calcite-type CdCO3, calculated at 300 K | r2SCAN | frequency at which the normalised accumulated lattice thermal conductivity reaches 50% 63 cm⁻¹ | frequency at which the normalised accumulated lattice thermal conductivity reaches 90% 149 cm⁻¹
monoclinic Bi2MgS4 (bismuth magnesium sulfide) [C2/m, monoclinic], calculated at 300 K | r2SCAN | Λ_median of heat-carrying phonons 14 nm | median vg of heat-carrying phonons 1.7 km/s | median relaxation time of heat-carrying phonons 9.0 ps
monoclinic intermetallic Y5Al4 [C2/m, monoclinic] | r2SCAN | d(log moment)/d(log volume) 0.96 | bulk modulus under hydrostatic loading 58.9 GPa
C8H30N4O12P4 [P-1] | r2SCAN+rVV10 | electron effective mass 1.60 m_0